Calculated properties

Ga2AlP3 in I-4m2, +1% biaxial strain in the (001) plane by HSE06 hybrid DFT → calculated bandgap 2.2 eV
Zr$_{2}$GeSiTe$_{2}$ in P$\bar{4}$m2, tetragonal by r²SCAN+rVV10 → spectral reflectance R(λ) at 450 nm 42 %, spectral reflectance R(λ) at 550 nm 40 %, spectral reflectance R(λ) at 633 nm 37 %, spectral reflectance R(λ) at 650 nm 37 %
GaTaZrC in P$\bar{6}$m2, hexagonal by r2SCAN meta-GGA → spectral reflectance R(λ) at 450 nm 49 %, spectral reflectance R(λ) at 550 nm 49 %, spectral reflectance R(λ) at 633 nm 49 %, spectral reflectance R(λ) at 650 nm 49 %
Pt$_{4}$CoCa$_{2}$Ge$_{3}$ in P$\bar{4}$m2, tetragonal by r2SCAN meta-GGA → shortest Pt–Ge bond length 2.41 Å, shortest Co–Pt bond length 2.51 Å, shortest Ca–Pt bond length 3.17 Å
Au$_{2}$CuBa$_{3}$ in Pnma, orthorhombic by r2SCAN meta-GGA → 5p-projected electron count per Ba site in the occupied bands 6.0, centroid of the occupied Ba 5p PDOS (E$_{F}$ = 0) -14.38 eV, 3d-projected electron count per Cu site in the occupied bands 9.9, centroid of the occupied Cu 3d PDOS (E$_{F}$ = 0) -2.77 eV, 5d-projected electron count per Au site in the occupied bands 9.8, centroid of the occupied Au 5d PDOS (E$_{F}$ = 0) -4.71 eV
HfAgCsTe$_{2}$Se in P2$_{1}$/m, monoclinic by r²SCAN+rVV10 → Te 5s-band center vs. VBM (occupied states) -11.42 eV, 5p-projected electron count per Te site in the occupied bands 4.7, Te 5p-band center vs. VBM (occupied states) -2.73 eV, 4p-projected electron count per Se site in the occupied bands 4.7, Se 4p-band center vs. VBM (occupied states) -3.50 eV
a-As$_{21}$Ge$_{38}$Se$_{41}$ by r²SCAN+rVV10 (remark: a learned potential made the glass) → ρ 4.732 g/cc, modulus of elasticity 32.166 GPa, mean coordination number ⟨r⟩ 2.950, bond length (mean) 2.451 Å, energy of formation from the elements -0.082 eV/atom
Sn$_{2}$Bi$_{2}$Te$_{2}$Se$_{3}$ in P$\bar{3}$m1, trigonal by HSE06+D3 → heat of formation -0.4 eV/atom
CuZn2AlS4 in I-42m by r2SCAN meta-GGA (remark: signs depend on the cell's orientation) → piezoelectric coefficient d$_{14}$ -3.1 pC/N, piezoelectric coefficient d$_{36}$ -2.6 pC/N
CuS2 in Pa-3 by r2SCAN meta-GGA → magnitude of the S quadrupole coupling constant 29.9 MHz, frequency of the uppermost S NQR line 14.9 MHz
Ti2CoB2 in Cmmm by r2SCAN meta-GGA (remark: metallic, and in good metals electrons carry most of the heat) → ratio of bulk to shear moduli (K/G) 1.27, longitudinal speed of sound 8.75 km s⁻¹, transverse acoustic velocity 5.42 km s⁻¹, average sound velocity 5.98 km s⁻¹, θ$_{Debye}$ 814 K, minimum lattice thermal conductivity 2.3 W/(m K)
AgSrP in P6$_{3}$/mmc, hexagonal by r2SCAN meta-GGA → rms atomic displacement of strontium per Cartesian direction at 298 K 0.098 Å, rms atomic displacement of silver per Cartesian direction at 298 K 0.104 Å, rms atomic displacement of phosphorus per Cartesian direction at 298 K 0.098 Å
Al$_{3}$AuRh$_{2}$Zr$_{3}$ in P$\bar{6}$2m, hexagonal by r2SCAN meta-GGA → worst-axis resistivity scaling figure of merit ρ$_{0}$ × λ 208 ×10⁻¹⁶ Ω m²
chalcopyrite SnZnP$_{2}$ by r²SCAN+D3 → maximum Gamma-point phonon wavenumber with the LO-TO correction 366 cm⁻¹
tavorite-type Fe(SO4)(OH) in C2/c by HSE06 hybrid DFT → ε$_{inf}$ 3.30, refractive index 1.82, optical anisotropy Δn 0.095, R (below E$_{g}$) 0.084, electronic dipole polarizability 8.84 Å³ per formula unit; vs lab value: Fe(SO4)(OH) (phase not stated): refractive index 1.804 (at 589 nm, middle principal value)
MnMg$_{3}$Tl$_{4}$F$_{12}$ in Im$\bar{3}$m, cubic by HSE06 hybrid DFT → size of the largest magnetic moment inside any manganese atomic sphere 4.30 μ_B
KGdSiSe4 in P21 by r²SCAN+rVV10 → mean atoms-in-molecules (AIM) charge on K 0.84 e, mean atoms-in-molecules (AIM) charge on Gd 1.88 e, mean atoms-in-molecules (AIM) charge on Si 2.27 e, mean atoms-in-molecules (AIM) charge on Se -1.25 e
Pnma NdRhO3(001) on P4mm BaTiO3(110) by r²SCAN+rVV10 → work of separation W$_{sep}$ 3.13 J m⁻², shortest interatomic distance across the interface 1.98 Å, interface dipole (ID) 0.272 eV
In$_{2}$NbTa$_{3}$C$_{2}$ in P3m1, trigonal by r2SCAN meta-GGA → shear modulus of elasticity 109 GPa, modulus of elasticity 274 GPa, transverse contraction ratio 0.25, mass density 11.8 g/cc, bulk modulus −V(∂P/∂V) 183 GPa, universal anisotropy 0.10
Cs2YNpS4 in P2/m by r²SCAN+rVV10 shifted to the HSE06 gap → n$_{∞}$ 2.25, ε$_{inf}$ 5.04, refractive index at 589 nm 2.51, Δn (long-wavelength limit) 0.191, birefringence at 589 nm 0.437, threshold energy for direct absorption of 1 per micrometer 1.93 eV
Sb$_{6}$Te$_{13}$ in R$\bar{3}$m, rhombohedral by rev-vdW-DF2 → mass density 6.47 g/cc, energy above the convex hull of competing phases 31 meV per atom, Fermi-level density of states 0.46 per eV per atom
InPt$_{2}$Sc in P4/mmm, tetragonal by SOGGA → lowest optical-branch frequency at the BZ center (negative for an imaginary mode) 93.57 cm⁻¹
HgCu$_{7}$Sr$_{8}$F$_{32}$ in Immm, orthorhombic by r²SCAN+U → heat of formation -3.1 eV/atom
ordered InTe$_{0.5}$Se$_{0.5}$ in P$\bar{6}$m2, hexagonal by r²SCAN+D3(BJ) → heat of formation -0.5 eV/atom